Within r2SCAN+U, Sr6Ca2CoFe7O24 [Cmm2] is found to have a μ_0M_s of 0.80 T and a degree of spin polarisation at the Fermi energy of 98 %. Within r2SCAN+U, Rb3NpF7 [Cm] is found to have a μ_0M_s of 0.15 T. Sr2Cu2CoO7 [P1, no. 1] was studied in r2SCAN+U, where its μ_0M_s equals 0.25 T and its degree of spin polarisation at the Fermi energy equals 24 %. LiPuBr5 [C2/c, no. 15] was studied in r2SCAN+rVV10, where its μ_0M_s equals 0.20 T. Within r²SCAN, MnFe5 [Cmmm, no. 65] is found to have a μ_0M_s of 2.69 T and a degree of spin polarisation at the Fermi energy of -65 %. Within r²SCAN, Sc6NiSi2 [P-62m] is found to have a μ_0M_s of 0.21 T and a degree of spin polarisation at the Fermi energy of 72 %. Within r²SCAN, Ca4MnNb3N8 [R-3m] is found to have a μ_0M_s of 0.27 T and a degree of spin polarisation at the Fermi energy of 43 %. Within r2SCAN+U+rVV10, MnTiF6·6H2O [R-3, no. 148] is found to have a μ_0M_s of 0.22 T.